Calculated properties

Ru3CuSi2 (P4/mmm) | r2SCAN meta-GGA | electronic density of states near the Fermi level (within about 0.2 eV) 0.734 states/eV per atom | intraband plasma frequency ω$_p$ (isotropic average) 5.958 eV | ab-plane unscreened plasma frequency 6.767 eV | Drude plasma energy ħω_p along the c axis 3.861 eV | (ρλ)_avg over directions 7.827 10⁻¹⁶ Ω m² | resistivity–mean free path product in the basal plane 6.223 10⁻¹⁶ Ω m²
PtCu3 (Pm-3m), -3% uniaxial strain along [110] | r2SCAN+SOC | electronic density of states near the Fermi level (within about 0.2 eV) 0.450 states/eV per atom
Cu2CrGeSe4 (I-42m), -1.5% biaxial strain in the (001) plane | r2SCAN meta-GGA | electronic density of states near the Fermi level (within about 0.2 eV) 0.405 states/eV per atom | spin polarization P close to the Fermi level 90.43 % | maximum site-projected spin moment 3.712 μ_B
tetragonal Hf2 O1 Zr2 (P4/mmm, #123) | DFT-LDA | electronic density of states near the Fermi level (within about 0.2 eV) 0.770 states/eV per atom | Voigt–Reuss–Hill shear modulus 77.12 GPa | VRH Young's modulus 198.4 GPa | C$_{11}$ 241.0 GPa | C$_{12}$ 104.3 GPa | C$_{13}$ 115.8 GPa
rhombohedral Ca1 Pd2 Sb1 (R$\bar{3}$m, #166), keeping the SrPd$_2$Sb lattice | DFT (PBEsol) | electronic density of states near the Fermi level (within about 0.2 eV) 0.418 states/eV per atom | average Fermi velocity 6.488 10⁵ m/s | intraband plasma frequency ω$_p$ (isotropic average) 4.945 eV | ab-plane unscreened plasma frequency 5.874 eV | Drude plasma energy ħω_p along the c axis 2.086 eV | (ρλ)_avg over directions 15.37 10⁻¹⁶ Ω m²
orthorhombic ordered Ga$_{1.5}$Al$_{0.5}$AsBi (Cmm2, #35) | r2SCAN+rVV10 | electronic density of states near the Fermi level (within about 0.2 eV) 0.016 states/eV per atom
Ca2 Mg4 Zn1, film with its surfaces parallel to the (0001) planes, roughly 15 angstroms thick, using the ordered phase's crystallographic axes | HSE06 hybrid DFT | electronic density of states near the Fermi level (within about 0.2 eV) 0.569 states/eV per atom
CoNb (Pm-3m) | DFT (PBEsol) | electronic density of states near the Fermi level (within about 0.2 eV) 0.989 states/eV per atom | average Fermi velocity 3.121 10⁵ m/s | spin polarization P close to the Fermi level 7.09 % | maximum site-projected spin moment 1.370 μ_B
cubic Hf1 Mo4 Sc1 (F$\bar{4}$3m, #216), under 5 GPa pressure | HISS | electronic density of states near the Fermi level (within about 0.2 eV) 0.564 states/eV per atom
hexagonal Ga1 Ge1 Y1 (P6$_3$/mmc, #194) | AM05 | electronic density of states near the Fermi level (within about 0.2 eV) 0.317 states/eV per atom
FePdCu2 (P4mm) | MGGAC | electronic density of states near the Fermi level (within about 0.2 eV) 0.510 states/eV per atom | average Fermi velocity 4.874 10⁵ m/s | spin polarization P close to the Fermi level -44.41 % | maximum site-projected spin moment 3.193 μ_B
tetragonal Hg1 Pt1 Ti1 (P4/nmm, #129), [100]–[001] shear strain: +1.2% | HSE06 hybrid DFT | electronic density of states near the Fermi level (within about 0.2 eV) 0.492 states/eV per atom | strain-induced change in total energy 0.297 meV atom⁻¹ | stress in shear 0.440 GPa
rhombohedral Hf2 Ni1 V3 (R$\bar{3}$m, #166), keeping the Ta$_2$V$_3$Ni lattice | WC | electronic density of states near the Fermi level (within about 0.2 eV) 0.946 states/eV per atom
cubic La4 O1 (Pm$\bar{3}$m, #221) | HSE06 hybrid DFT | electronic density of states near the Fermi level (within about 0.2 eV) 0.846 states/eV per atom
RuGeSi (P-62m) | r2SCAN meta-GGA | electronic density of states near the Fermi level (within about 0.2 eV) 0.681 states/eV per atom
tetragonal Se2 V3 (I4/mmm, #139), keeping the V$_3$S$_2$ lattice | r2SCAN meta-GGA | electronic density of states near the Fermi level (within about 0.2 eV) 0.599 states/eV per atom
RuSi (Pnma), on the lattice of PtSi | DFT-LDA | electronic density of states near the Fermi level (within about 0.2 eV) 0.902 states/eV per atom
hexagonal Al3 Hf3 Ni2 Rh1 (P$\bar{6}$2m, #189) | r2SCAN+rVV10 | electronic density of states near the Fermi level (within about 0.2 eV) 0.483 states/eV per atom
trigonal Al2 Ga3 Y1(10$\bar{1}$0) surface (P$\bar{3}$m1, #164), slab thickness = 11.7 Å | DFT-LDA | electronic density of states near the Fermi level (within about 0.2 eV) 0.402 states/eV per atom
UV2 (Fd-3m), +1.5% uniaxial strain along [001] | r2SCAN+SOC | electronic density of states near the Fermi level (within about 0.2 eV) 1.795 states/eV per atom | strain-induced change in total energy 1.950 meV atom⁻¹ | uniaxial tensile stress (negative in compression) 2.518 GPa
rhombohedral As2 In4 N1 P1 (R3m, #160) | HSE06 hybrid DFT | electronic density of states near the Fermi level (within about 0.2 eV) 0.058 states/eV per atom | Voigt–Reuss–Hill shear modulus 28.75 GPa | VRH Young's modulus 75.83 GPa | C$_{11}$ 107.1 GPa | C$_{12}$ 52.28 GPa | C$_{13}$ 42.99 GPa
Ti6AgIn (Pm-3), at 1.5 GPa | r2SCAN+SOC (remark: doubtful: the average over energy may be far from the value at the Fermi level itself, and can even change the other way) | electronic density of states near the Fermi level (within about 0.2 eV) 0.966 states/eV per atom
tetragonal La1 Mo1 N2 (P4/mmm, #123) | TM | electronic density of states near the Fermi level (within about 0.2 eV) 0.337 states/eV per atom | average Fermi velocity 6.500 10⁵ m/s
Hf1 Ir1 Sn1, film with its surfaces parallel to the (110) planes, around 9 Å in thickness | DFT (PBEsol) | electronic density of states near the Fermi level (within about 0.2 eV) 0.959 states/eV per atom
Cu1 Ta1, film with its surfaces parallel to the (101) planes, t$_{film}$ ≈ 10 Å, surface ∥ parent {221}_cubic | DFT (PBEsol) | electronic density of states near the Fermi level (within about 0.2 eV) 0.789 states/eV per atom
MAX-phase Ti$_2$AlN | DFT-LDA | electronic density of states near the Fermi level (within about 0.2 eV) 0.445 states/eV per atom
La2CCl (R-3m) | HSE06 hybrid DFT | electronic density of states near the Fermi level (within about 0.2 eV) 0.349 states/eV per atom | average Fermi velocity 5.559 10⁵ m/s
monoclinic Au4 Hf1 Mn1 (C2/m, #12), [010]–[100] shear strain: +4.5% | LDA (VWN) | electronic density of states near the Fermi level (within about 0.2 eV) 0.399 states/eV per atom | spin polarization P close to the Fermi level 24.23 % | maximum site-projected spin moment 3.974 μ_B
NaOsOCl4 (C2/m) | rev-vdW-DF2 | electronic density of states near the Fermi level (within about 0.2 eV) 0.679 states/eV per atom
1T-TiS2 (P-3m1), +1.5% shear strain between [1-100] and [11-20] | v2-sregTM | electronic density of states near the Fermi level (within about 0.2 eV) 0.091 states/eV per atom
V2Rh (Fd-3m), on the lattice of Fe2Rh | r2SCAN meta-GGA | electronic density of states near the Fermi level (within about 0.2 eV) 0.488 states/eV per atom
monoclinic Pt5 Ta1(100) surface (C2/m, #12), slab thickness = 12.6 Å | mBEEF | electronic density of states near the Fermi level (within about 0.2 eV) 0.849 states/eV per atom